DFT results

| formula | space group | case | functional | remark | result |
|---|---|---|---|---|---|
| YAl₃N₄ (yttrium aluminum nitride) | Cm | p-type conduction | HSE06 + SOC | - | S at carrier concentration 1e+18 cm⁻³ and T = 600 K 746 uV/K; S at carrier concentration 1e+19 cm⁻³ and T = 600 K 548 uV/K; S at carrier concentration 1e+20 cm⁻³ and T = 600 K 350 uV/K; S at carrier concentration 1e+21 cm⁻³ and T = 600 K 154 uV/K |
| Ca2LaSbO6 | P21/c | holes | r²SCAN + SOC | - | S at carrier concentration 1e+18 cm⁻³ and T = 600 K 763 uV/K; S at carrier concentration 1e+19 cm⁻³ and T = 600 K 565 uV/K; S at carrier concentration 1e+20 cm⁻³ and T = 600 K 368 uV/K; S at carrier concentration 1e+21 cm⁻³ and T = 600 K 185 uV/K |
| CaHAsO4·2H2O | Cc | electrons | r²SCAN + SOC | - | S at carrier concentration 1e+18 cm⁻³ and T = 600 K -502 uV/K; S at carrier concentration 1e+19 cm⁻³ and T = 600 K -307 uV/K; S at carrier concentration 1e+20 cm⁻³ and T = 600 K -131 uV/K |
| sodalite-type Sr₄Al₆O₁₂Se | - | p-type conduction | r²SCAN + SOC | The holes are so heavy that they may hop rather than move in bands, which the calculation assumes | S at carrier concentration 1e+18 cm⁻³ and T = 600 K 789 uV/K; S at carrier concentration 1e+19 cm⁻³ and T = 600 K 591 uV/K; S at carrier concentration 1e+20 cm⁻³ and T = 600 K 392 uV/K; S at carrier concentration 1e+21 cm⁻³ and T = 600 K 185 uV/K |
| NbP2 | C2/m | electrons | r²SCAN + SOC | The undoped crystal's own electrons and holes change the coefficient by 10 μV/K or more up to 10²⁰ per cm³ at 300 K, up to 10²⁰ at 600 K and up to 10²⁰ at 900 K, and the second set's often at heavier doping and lower temperature too. Those values, of which some even have their sign reversed, hang on the overlap, and on giving electrons and holes the same relaxation time. r2SCAN can close a real gap. HSE06 gives these bands no gap | S at carrier concentration 1e+18 cm⁻³ and T = 600 K 14 uV/K; S at carrier concentration 1e+19 cm⁻³ and T = 600 K 11 uV/K; S at carrier concentration 1e+20 cm⁻³ and T = 600 K -20 uV/K; S at carrier concentration 1e+21 cm⁻³ and T = 600 K -54 uV/K |
| Mg₂TaN₃ (magnesium tantalum nitride) | C2/c | n-type conduction | r²SCAN + SOC | - | S at carrier concentration 1e+18 cm⁻³ and T = 600 K -603 uV/K; S at carrier concentration 1e+19 cm⁻³ and T = 600 K -405 uV/K; S at carrier concentration 1e+20 cm⁻³ and T = 600 K -215 uV/K; S at carrier concentration 1e+21 cm⁻³ and T = 600 K -72 uV/K |
| ZnAl10O16 | R3m | holes | HSE06 + SOC | The holes are so heavy that they may hop rather than move in bands, which the calculation assumes | S at carrier concentration 1e+18 cm⁻³ and T = 600 K 802 uV/K; S at carrier concentration 1e+19 cm⁻³ and T = 600 K 604 uV/K; S at carrier concentration 1e+20 cm⁻³ and T = 600 K 405 uV/K; S at carrier concentration 1e+21 cm⁻³ and T = 600 K 205 uV/K |
| Sr3Ge2N2 | P21/m | electrons | r²SCAN + SOC | The undoped crystal's own electrons and holes change the coefficient by 10 μV/K or more up to 10²¹ per cm³ at 300 K, up to 10²¹ at 600 K and up to 10²¹ at 900 K, and the second set's often at heavier doping and lower temperature too. Those values hang on the overlap, and on giving electrons and holes the same relaxation time. r2SCAN can close a real gap. HSE06 gives these bands no gap | S at carrier concentration 1e+18 cm⁻³ and T = 600 K -7 uV/K; S at carrier concentration 1e+19 cm⁻³ and T = 600 K -7 uV/K; S at carrier concentration 1e+20 cm⁻³ and T = 600 K -7 uV/K; S at carrier concentration 1e+21 cm⁻³ and T = 600 K -4 uV/K |
| KNaNdTaO5 | P4/nmm | electrons | HSE | - | S at carrier concentration 1e+18 cm⁻³ and T = 600 K -576 uV/K; S at carrier concentration 1e+19 cm⁻³ and T = 600 K -378 uV/K; S at carrier concentration 1e+20 cm⁻³ and T = 600 K -190 uV/K; S at carrier concentration 1e+21 cm⁻³ and T = 600 K -50 uV/K |
| ordered Mg₀.₅Zn₀.₅Se | Cm | n-type conduction | r²SCAN + SOC | - | S at carrier concentration 1e+18 cm⁻³ and T = 600 K -364 uV/K; S at carrier concentration 1e+19 cm⁻³ and T = 600 K -178 uV/K; S at carrier concentration 1e+20 cm⁻³ and T = 600 K -55 uV/K |
| silver orthotellurate | R3̄ | n-type conduction | HSE06 + SOC | - | S at carrier concentration 1e+18 cm⁻³ and T = 600 K -490 uV/K; S at carrier concentration 1e+19 cm⁻³ and T = 600 K -295 uV/K; S at carrier concentration 1e+20 cm⁻³ and T = 600 K -122 uV/K |
| Ca₂Mg₂CuP₃ (calcium magnesium copper phosphide) | P6₃/mmc | n-type conduction | r²SCAN + SOC | The undoped crystal's own electrons and holes change the coefficient by 10 μV/K or more up to 10¹⁹ per cm³ at 900 K, and the second set's often at heavier doping and lower temperature too. Those values hang on the gap, and on giving electrons and holes the same relaxation time. r2SCAN usually makes a gap too narrow. HSE06 gives these bands a gap of 1.15 eV | S at carrier concentration 1e+18 cm⁻³ and T = 600 K -593 uV/K; S at carrier concentration 1e+19 cm⁻³ and T = 600 K -402 uV/K; S at carrier concentration 1e+20 cm⁻³ and T = 600 K -212 uV/K; S at carrier concentration 1e+21 cm⁻³ and T = 600 K -86 uV/K |